DFT results

## N$_{4}$Ti$_{6}$Zn [Cmcm]
r²SCAN results
phonon-limited resistivity at 300 K along the most conductive direction (r2SCAN): 44.65 uOhm cm

## BCa$_{2}$Pt$_{6}$ [Fm$\bar{3}$m]
r²SCAN results
phonon-limited resistivity at 300 K along the most conductive direction (r2SCAN): 14.94 uOhm cm
ρ$_{max}$/ρ$_{min}$ over crystal directions in r2SCAN: 1.00
phonon-limited resistivity at 77 K from the Ziman formula (r2SCAN): 2.90 uOhm cm
r2SCAN phonon-limited TCR at 300 K: 0.357 % per K
Drude relaxation time at 300 K (r2SCAN): 19.2 fs
unscreened plasma frequency ω$_{p}$ from the r²SCAN functional: 4.13 eV

## B$_{4}$HfV [P6/mmm]
r²SCAN results
phonon-limited resistivity at 300 K along the most conductive direction (r2SCAN): 7.95 uOhm cm
ρ$_{max}$/ρ$_{min}$ over crystal directions in r2SCAN: 1.46
phonon-limited resistivity at 77 K from the Ziman formula (r2SCAN): 0.56 uOhm cm
r2SCAN phonon-limited TCR at 300 K: 0.482 % per K
Drude relaxation time at 300 K (r2SCAN): 16.3 fs
unscreened plasma frequency ω$_{p}$ from the r²SCAN functional: 5.82 eV